{"formula": "SnSe₂/MoSTe van der Waals heterostructure", "xc": "r²SCAN+rVV10", "remark": "unreliable, as it has next to no gap", "interlayer binding energy per unit area [meV Å⁻²]": 16.2, "vdW gap width [Å]": 3.67}
{"formula": "SnS/PdSe₂ van der Waals heterostructure", "xc": "r²SCAN+rVV10", "interlayer binding energy per unit area [meV Å⁻²]": 18.9, "vdW gap width [Å]": 3.14, "dipole-induced potential step at the interface [eV]": -0.196}
{"formula": "MoTe₂/InSe van der Waals heterostructure", "xc": "r²SCAN+rVV10", "interlayer binding energy per unit area [meV Å⁻²]": 14.11, "vdW gap width [Å]": 3.722, "dipole-induced potential step at the interface [eV]": -0.086}
{"formula": "SnSe/PtSe₂ van der Waals heterostructure", "xc": "r²SCAN+rVV10", "interlayer binding energy per unit area [meV Å⁻²]": 21.18, "vdW gap width [Å]": 3.22, "dipole-induced potential step at the interface [eV]": -0.288}